Calculated properties

crystal; functional; remark; Allen-Feldman thermal conductivity at 100 K [W/mK]; Allen-Feldman thermal conductivity at 150 K [W/mK]; Allen-Feldman thermal conductivity at 200 K [W/mK]; Allen-Feldman thermal conductivity at 250 K [W/mK]; Allen-Feldman thermal conductivity at 400 K [W/mK]; Allen-Feldman thermal conductivity at 500 K [W/mK]
a-HfO2-SiO2 (27 mol% SiO2, balance HfO2); r²SCAN+rVV10; "a learned potential made the glass; this method failed its lab check; its conductivities tend to be low"; 0.348; 0.474; 0.569; 0.640; 0.759; 0.798
a-Te75Se15Sb10; r²SCAN+rVV10; "a learned potential made the glass; this method failed its lab check; its conductivities tend to be low"; 0.140; 0.145; 0.147; 0.148; 0.149; 0.149